First-principles data

SiC$_{2}$N$_{4}$(110) on top of HfGeTe$_{4}$(010) by r²SCAN+rVV10 → interfacial work of separation 0.373 J/m2, d$_{min}$ (film–substrate) 2.30 angstrom, interfacial dipole energy 0.277 eV
MgTe$_{2}$O$_{5}$(110) on top of MoSe$_{2}$(0001) by r²SCAN+rVV10 → interfacial work of separation 0.276 J/m2, d$_{min}$ (film–substrate) 3.13 angstrom, interfacial dipole energy 0.260 eV
ZrSe$_{3}$(001) on top of Ba$_{2}$ZrS$_{4}$(001) by r²SCAN+rVV10 → interfacial work of separation 0.318 J/m2, d$_{min}$ (film–substrate) 3.30 angstrom, interfacial dipole energy 0.180 eV
Co$_{2}$FeAl(110) on top of CaCrO$_{4}$(101) by r²SCAN+rVV10 (remark: this method failed a lab check: work of separation) → interfacial work of separation 2.02 J/m2
Pm-3m FeCo(110) on Pm-3m BaZrO3(110), fit 2 by r²SCAN+rVV10 (remark: this method failed a lab check: work of separation) → interfacial work of separation 1.62 J/m2
rhombohedral Ga$_{2}$O$_{3}$(0001) on top of cubic BN(111)B by r²SCAN+rVV10 → interfacial work of separation 2.84 J/m2, d$_{min}$ (film–substrate) 1.38 angstrom, interfacial dipole energy -2.69 eV
LaZn$_{5}$(10$\bar{1}$0) on top of Co$_{2}$MnAl(110), fit 2 by r²SCAN+rVV10 → interfacial work of separation 3.25 J/m2, d$_{min}$ (film–substrate) 2.33 angstrom, Φ(film) − Φ(substrate) -0.536 eV
Ge$_{4}$As$_{2}$Te$_{7}$(0001) on top of Bi$_{2}$Te$_{2}$Se(0001) by r²SCAN+rVV10 → interfacial work of separation 0.346 J/m2, d$_{min}$ (film–substrate) 3.72 angstrom
t-HfO$_{2}$(001) on top of Ba$_{2}$OTe(001) by r²SCAN+rVV10 → interfacial work of separation 0.76 J/m2, d$_{min}$ (film–substrate) 2.82 angstrom, interfacial dipole energy 1.75 eV
cubic GeTe(100) on top of SnF$_{4}$(001) by r²SCAN+rVV10 → interfacial work of separation 0.48 J/m2, d$_{min}$ (film–substrate) 2.51 angstrom, interfacial dipole energy -2.92 eV
Li(110) on top of hexagonal YSi$_{2}$(10$\bar{1}$0), fit 2 by r²SCAN+rVV10 → interfacial work of separation 1.93 J/m2, d$_{min}$ (film–substrate) 2.52 angstrom, Φ(film) − Φ(substrate) -1.32 eV
FeGa$_{3}$(101) on top of cubic HfO$_{2}$(110) by r²SCAN+rVV10 → interfacial work of separation 1.46 J/m2, d$_{min}$ (film–substrate) 1.86 angstrom, interfacial dipole energy 1.43 eV